{"compound": "barium titanium oxide (Ba3TiO5)", "space_group": "P63mc", "method": "r²SCAN", "calculated minimum direct band gap [eV]": 3.35}
{"compound": "TlAsF4", "space_group": "P21/m", "method": "HSE06", "calculated minimum direct band gap [eV]": 5.64, "ρ [g/cm³]": 4.43, "E_hull (compound itself excluded from the hull) [meV per atom]": 6}
{"compound": "cesium tantalum iodide (CsTaI6)", "space_group": "R-3", "method": "r²SCAN", "volume per atom [Å^3/atom]": 43.9}
{"compound": "magnesium nickel hydride (Mg2NiH6)", "space_group": "Fm-3m", "method": "PBE", "calculated VBM–CBM gap [eV]": 0.00}
{"compound": "NaLiWO4", "space_group": "Pnma", "method": "r²SCAN", "volume per atom [Å^3/atom]": 11.3}
{"compound": "CsAuSi", "space_group": "Immm", "method": "r²SCAN", "electrical resistivity at 300 K [uOhm cm]": 51.5}
{"compound": "SnPtS2Se2", "space_group": "P2/m", "system": "isolated sheet, layer number N = 1", "method": "LDA", "energy of cleavage [J/m^2]": 0.29}
{"compound": "CoIrBe2 intermetallic", "space_group": "Fm-3m", "method": "r²SCAN", "ρ [g/cm³]": 11.33, "E_hull (compound itself excluded from the hull) [meV per atom]": 45, "cohesive energy [eV per atom]": 5.28}
{"compound": "HfPd2Al intermetallic", "space_group": "Fm-3m", "system": "keeping the HfCu2Al lattice", "method": "PBEsol", "⟨d_NN⟩ [Å]": 2.656, "mean distance between the palladium site and the 8 closest atoms [Å]": 2.656}
{"compound": "tetragonal zirconium oxide", "system": "at p = 2.5 GPa", "method": "PBEsol", "lowest q = 0 optical phonon frequency ν_opt (minus sign if imaginary) [1/cm]": 131.9, "average lattice thermal conductivity at 300 K [W m-1 K-1]": 6.633, "basal-plane (⊥ c) lattice thermal conductivity at T = 300 K [W m-1 K-1]": 7.407, "lattice contribution to the c-axis thermal conductivity at 300 K [W m-1 K-1]": 5.085, "direction-averaged lattice contribution to the thermal conductivity at 300 K with every element isotopically pure [W m-1 K-1]": 6.663, "measured": "ZrO2 (tetragonal (Y-TZP), P42/nmc) at ambient pressure: thermal conductivity = 3 W/(m K) (ceramic, yttria-stabilised); ZrO2 (tetragonal, P42/nmc) at ambient pressure: thermal conductivity = 2.5 W/(m K) (ceramic, 293 K, Y2O3-stabilised (Y-TZP))"}
{"compound": "CsFeSeO4", "space_group": "C2", "method": "PBE", "calculated minimum direct band gap [eV]": 1.56}
{"compound": "ordered LiMg0.75Cd0.25As", "space_group": "P-43m", "method": "r²SCAN", "ρ [g/cm³]": 3.59, "E_hull (compound itself excluded from the hull) [meV per atom]": 1, "cohesive energy [eV per atom]": 2.82}